DFT results

At the r²SCAN level, L11 CuPt [R3̄m] shows a reflectance (450 nm) of 60 %, a reflectance (550 nm) of 64 %, a reflectance (633 nm) of 67 % and a reflectance (650 nm) of 68 %. According to PBE0, AlInCu₂S₄ [I4̄2m] has a calculated band gap of 2.49 eV. According to r²SCAN, RuCoCaGe₂ [F222] (F222 configuration) has an energy of formation of -0.49 eV per atom. According to r2SCAN+U, FeTlF₆ [P3̄1c] has a distance to the next valence band of its spin of 0.01 eV. According to r²SCAN, AlCuPdBa [R3m] has a nearest neighbours (Pd–Al) of 2.55 Å, a nearest neighbours (Cu–Al) of 2.56 Å and a nearest neighbours (Ba–Cu) of 3.20 Å. According to r2SCAN shifted to the HSE06 gap, Zn₂MgSe₃ [Cc] has a refractive index at 589 nm (along b) of 2.45, a refractive index at 589 nm (nearly perpendicular to the bc plane) of 2.46 and a refractive index at 589 nm (at 7° from c) of 2.46. At the r²SCAN level, AuAg₄O₄ [I4/m] shows an absorption of a small sphere in water (400 to 700 nm) of 9.5 μm²/μm³ and an absorption of a small sphere in water (700 to 1350 nm) of 9.6 μm²/μm³. At the r2SCAN+rVV10 level, AuCs₄H₂Cl [P2/m] shows an electron mass (along b) of 0.30 m_e, an electron mass (at 12° from [101]) of 0.57 m_e and an electron mass (at 12° from [10−1]) of 2.0 m_e. According to r2SCAN+rVV10, IrICl₂ [P1̄] has a nearest neighbours (Ir–Cl) of 2.35 Å and a nearest neighbours (Ir–I) of 2.62 Å. According to r²SCAN, substitutional sulfur on the oxygen site (SO) in IrScBa₂O₆ [Fm3̄m] (site fraction 1/18) has a mean distance from the doped site to its 2 nearest neighbours of 2.278 Å and a change in volume per atom of 4.172 %. According to vdW-DF2, ZnCs₂Ge₃S₈ [P2₁/c] (remark: it relaxed far from the starting structure) has a calculated band gap of 1.76 eV. When ZnCs2Ge3S8 (phase not stated) is measured, the band gap is 3.32 eV. At the Boltzmann equation in the hybrid HSE06, with In's mass set to 45 level, ordered Sc₃.₅In₁.₅N [I4/mmm] (temperature: 300, mass of: In, mass: 45.0) (remark: without scattering by electrons; metallic, and in good metals electrons carry most of the heat; the lattice part leaves out scattering by electrons, so may be too high) shows a lattice thermal conductivity along b at 300 K by the Boltzmann equation in HSE06, with one element's mass changed of 17.23 W/(m K) and a lattice thermal conductivity along c at 300 K by the Boltzmann equation in HSE06, with one element's mass changed of 4.23 W/(m K). At the HSE06 level, SbPO4 [P21/m] shows a calculated least direct gap of 5.97 eV, a density of 4.10 g/cm³ and an energy above competing phases of -73 meV/atom. In the lab, it shows a density of 4.45 g/cm³ (X-ray density). At the r2SCAN with HSE06 band edges level, Al on C's site in Mg2C3 [Pnnm] (site 2a at 0 0 0) (remark: further charges may be stable) shows a unpaired electrons (charge +3) of 0.00, a unpaired electrons (charge +2) of 1 and a unpaired electrons (charge -1) of 0.00. At the r2SCAN+rVV10 level, Na₂Se₂ (sodium diselenide) [P6₃/mmc] shows a hole mass (in the ab plane) of 3.1 m_e and a hole mass (along c) of 0.95 m_e. At the GGA-PBEsol level, AlInZnSeTe₃ [P1] shows a lowest optical phonon at the zone centre (negative if imaginary) of 56.63 cm⁻¹. At the r²SCAN level, SnPtZr [P6₃mc] shows a permittivity at 633 nm (ε1) of 24 and a permittivity at 633 nm (ε2) of 21. According to HSE06, U₅Na₇Si₄O₂₄ [P1̄] has a calculated least direct gap of 2.36 eV. At the r²SCAN level, Zn₄YbCa [Imm2] shows a volume of 20.1 Å³ per atom. According to PET-OMat-S (machine-learned potential), TaAgSe₃ [Cmcm] has an energy of formation of -0.49 eV per atom. According to r2SCAN+rVV10, C20H18Cl4N8Pd2 [P-1] has an energy of formation of -0.05 eV per atom. According to r2SCAN+U+rVV10, MnTlBr₂F [P4/mmm] has an electron mass (in the ab plane) of 0.30 m_e and an electron mass (along c) of 0.21 m_e. At the r²SCAN level, Ir₁₂CoMn₃ [P4/mmm] shows a nearest neighbours (Co–Ir) of 2.67 Å, a nearest neighbours (Ir–Ir) of 2.67 Å and a nearest neighbours (Mn–Ir) of 2.69 Å. At the r²SCAN level, Mg₂Ca₄Sr [Cmmm] shows an interband ε2 (0.5 eV) of 81, an interband ε2 (0.75 eV) of 35, an interband ε2 (1 eV) of 19, an interband ε2 (1.25 eV) of 9.7, an interband ε2 (1.5 eV) of 6.0 and an interband ε2 (2 eV) of 3.6. At the HSE06, corrected for spin-orbit coupling level, vacancy-ordered double perovskite cesium hexabromostannate [Fm3̄m] shows a calculated band gap of 2.60 eV. According to PET-MAD-S 1.6 (machine-learned potential), Zn₂C [P6₃/mmc] (at the lattice parameters of Al₂C) has a lowest optical phonon at the zone centre (negative if imaginary) of 29.76 cm⁻¹. At the GW (G0W0 from r2SCAN) level, Ca₂Se₃O₈ [P1̄] shows a calculated least direct gap of 6.20 eV, a quasiparticle weight at valence top of 0.78, a quasiparticle weight at conduction bottom of 0.82, a calculated band gap with spin-orbit coupling of 6.15 eV and a calculated least direct gap with spin-orbit coupling of 6.20 eV. At the r²SCAN level, Ir₂GeAs [Pmc2₁] shows a states at the Fermi level of 0.16 per eV per atom. At the r²SCAN level, Lu₂(CN₂)₃ (lutetium carbodiimide) [R3̄c] shows a rms displacement at 298 K (Lu, c) of 0.072 Å, a rms displacement at 298 K (Lu, perpendicular to c) of 0.092 Å, a rms displacement at 298 K (C, c) of 0.080 Å, a rms displacement at 298 K (C, perpendicular to c) of 0.108 Å, a rms displacement at 298 K (N, c) of 0.085 Å and a rms displacement at 298 K (N, perpendicular to c) of 0.127 Å. At the r2SCAN+U shifted to the HSE06 gap level, SrFe2(SeO3)4 [P2/m] shows a refractive index at long wavelengths of 1.93, an electronic permittivity of 3.71, a refractive index at 589 nm of 1.98, a birefringence at long wavelengths of 0.087, a birefringence at 589 nm of 0.097 and a Abbe number of 21. At the r²SCAN level, Sn₂Pt [Pnnm] shows a shear modulus of 26.1 GPa, a Young's modulus of 71.2 GPa, a Poisson ratio of 0.36, a density of 10.2 g/cm³, a hydrostatic bulk modulus of 77.5 GPa and a universal anisotropy index of 2.8. According to r²SCAN, the (101̄0) face of Ag₈Pt₇Ba₃ [P6̄2m] has a surface energy of 1.08 J/m².